{"formula": "amorphous Hf56Al35Si9 oxide", "xc": "r²SCAN+rVV10", "remark": "a learned potential made the glass; this method failed its lab check; its conductivities tend to be low", "Allen-Feldman thermal conductivity at 300 K [W/(m K)]": 0.802, "thermal diffusivity at 300 K [mm²/s]": 0.327}
{"formula": "Ge31Sb36Se33 glass", "xc": "r²SCAN+rVV10", "remark": "a learned potential made the glass; this method failed its lab check; its conductivities tend to be low", "Allen-Feldman thermal conductivity at 300 K [W/(m K)]": 0.173, "thermal diffusivity at 300 K [mm²/s]": 0.125}
{"formula": "amorphous Sb54Ge7Te25Se14", "xc": "r²SCAN+rVV10", "remark": "a learned potential made the glass; this method failed its lab check; its conductivities tend to be low", "Allen-Feldman thermal conductivity at 300 K [W/(m K)]": 0.161, "thermal diffusivity at 300 K [mm²/s]": 0.130}
{"formula": "57.3SiO2·20.8CaO·17.7ZrO2·4.2B2O3 glass", "xc": "r²SCAN+rVV10", "remark": "a learned potential made the glass; this method failed its lab check; its conductivities tend to be low", "Allen-Feldman thermal conductivity at 300 K [W/(m K)]": 0.739, "thermal diffusivity at 300 K [mm²/s]": 0.384}